Simulation summary

1. Ta6PtIn (space group Pm-3): DFT-r2SCAN ratio of absorption cross-section to particle volume for a small sphere suspended in water at wavelengths of 400 to 700 nm 12 μm²/μm³, ratio of absorption cross-section to particle volume for a small sphere suspended in water at wavelengths of 700 to 1350 nm 3.1 μm²/μm³
2. NaTlCu2F8 (space group I422): r2SCAN+U enthalpy of formation -2.1 eV per atom
3. Fe12As5 (space group R32): r2SCAN + spin-orbit coupling spin-only saturation magnetization μ₀M_s 1.51 T
4. Ba2HCl3 (space group Ibam): r2SCAN+rVV10 magnitude of CQ(H) 0.0027 MHz, frequency of the uppermost H NQR line 0.0027 MHz
5. ZnIn2SnAs4 (space group I-42m): rev-vdW-DF2 enthalpy of formation -0.2 eV per atom
6. AgAlSnSe4 (space group I-4), T = 600 K: r2SCAN+rVV10 50% quantile of the κL-weighted phonon frequency distribution for a 100 nm grain size 29 cm-1, 90% quantile of the κL-weighted phonon frequency distribution for a 100 nm grain size 68 cm-1
7. Cu3Au2Zn4 (space group C2/m): DFT-r2SCAN Re εr at 633 nm wavelength -12, ε″(633 nm) 7.1
8. Au(110) on top of Bi2S3(100): r2SCAN+rVV10 minimum atom–atom distance between film and substrate 2.48 angstrom
9. Mn3AsCl2Br (space group Pm), -0.5% biaxial strain in the (010) plane: PBEsol+DMFT largest paramagnetic-state d-shell local moment at long times 4.830 μB, maximum equal-time d-shell moment 4.847 μB
10. CsLiSnTe2 (space group C2/m): r2SCAN+rVV10 dNN(Li–Te) 2.74 angstrom, dNN(Sn–Te) 2.83 angstrom, dNN(Cs–Te) 3.77 angstrom
11. V2WFe (space group P4/mmm): DFT-r2SCAN logarithmic volume derivative of the magnetic moment 3.07, bulk modulus (K) 184 GPa
12. Sc4Co2RhZn (space group R-3m): DFT-r2SCAN atomic volume 17 Å^3/atom
13. LaAgTe2 (space group P-421m): r2SCAN+rVV10 shifted to the HSE06 gap long-wavelength index of refraction 2.92, ion-clamped dielectric constant 8.52, refractive index n (λ = 589 nm) 3.48, birefringence Δn at long wavelengths 0.100, 589 nm birefringence 0.072, direct absorption edge (α = 1 μm⁻¹) 1.99 eV
14. Na3Li2Fe3Zr2Ti2O15 (space group P3): DFT-r2SCAN maximum magnetic moment on an individual atom 3.58 μB, magnetization 0.00 T, energetic preference for ferromagnetism over the lowest-lying alternative ordering -380 meV per magnetic atom
15. YTiB4 (space group P6/mmm): DFT-r2SCAN mass density 4.901 g cm⁻³, average nearest-neighbor distance 2.056 angstrom, lattice parameter a 3.132 angstrom, c-axis lattice parameter 7.180 angstrom, average of the 12 shortest interatomic distances from the Ti site 2.400 angstrom
16. LiCa2Si2 (space group P4/mbm): DFT-r2SCAN enthalpy of formation -0.4 eV per atom
17. LiEuAsS3 (space group P21/c): DFT-r2SCAN worst-axis ρ0λ 899 ×10⁻¹⁶ Ω m², spin polarization of the current -11 %
18. V2Mo13 (space group P-1): DFT-r2SCAN enthalpy of formation -0.1 eV per atom
19. Mg2Ga2Se5 (space group P-3m1), p-type carriers: HSE06 + spin-orbit coupling Seebeck coefficient at 600 K and a carrier concentration of 1e+18 cm⁻³ 576 μV/K, Seebeck coefficient at 600 K and a carrier concentration of 1e+19 cm⁻³ 380 μV/K, Seebeck coefficient at 600 K and a carrier concentration of 1e+20 cm⁻³ 205 μV/K, Seebeck coefficient at 600 K and a carrier concentration of 1e+21 cm⁻³ 104 μV/K
20. Cu4Zr2Te5S (space group Cm), +4.5% biaxial strain in the (001) plane: PET-OMAD-S (machine-learned potential) strain energy 24.88 meV/atom, mean biaxial stress (tension positive) 3.552 GPa
21. Ga2AlP3 (space group I-4m2), at 1.5 GPa: DFT-HSE06 calculated minimum direct energy gap 2.524 eV
22. LaLuO3 (space group R-3): DFT-r2SCAN vibrational Helmholtz free energy at 50 K 51 meV/atom, vibrational Helmholtz free energy at 100 K 48 meV/atom, vibrational Helmholtz free energy at 200 K 35 meV/atom, vibrational Helmholtz free energy at 298 K 13 meV/atom, vibrational Helmholtz free energy at 600 K -92 meV/atom, vibrational Helmholtz free energy at 1000 K -290 meV/atom
23. SrCuScSeS2 (space group Cmcm): HSE06 + spin-orbit coupling intrinsic a-axis conductivity per unit relaxation time (σa/τ) at T = 900 K 0.00029 ×10¹⁸ per Ω m s, σb/τ (undoped, 900 K) 5.9e-05 ×10¹⁸ per Ω m s, undoped electrical conductivity over relaxation time along the c axis at 900 K 0.00014 ×10¹⁸ per Ω m s
24. Sc2TiNb3Mo3Ga3 (space group Cmm2): DFT (LDA) calculated electronic band gap 0.0 eV
25. FrRhF4 (space group C2/c): DFT-r2SCAN enthalpy of formation -2.2 eV per atom
26. Mg2ZnWO6 (space group R3): DFT-r2SCAN energy above the convex hull 38 meV/atom, crystal binding energy relative to isolated atoms 5.47 eV per atom, mass density 6.11 g cm⁻³, formation energy per atom including spin-orbit coupling -2.471 eV per atom
27. C14H14CuIN2O2 (space group Pc): r2SCAN+rVV10 enthalpy of formation -0.1 eV per atom
28. AgZnInSe3 (space group Cm), Sm on Ag's site, in the growth that favours it most: r2SCAN+rVV10 with HSE06 band edges (remark: further charges may be stable) formation energy ΔEf with the Fermi level at the center of the bandgap 2.13 eV
29. Sc4Ni3Si (space group Pmm2): DFT-r2SCAN interband ε2 at 3 eV 12, interband ε2 at 5 eV 7.1
30. TlCaUBr6 (space group P-31c): DFT-HSE06 magnitude of the largest U magnetic moment within atomic spheres 2.79 μB
31. Sc5Pd2Pt5 (space group C2/m): DFT-r2SCAN g(EF) 0.48 per eV per atom
32. (01-12)-oriented Co2Al surface (space group P-3m1): DFT-r2SCAN vacuum work function 4.9 eV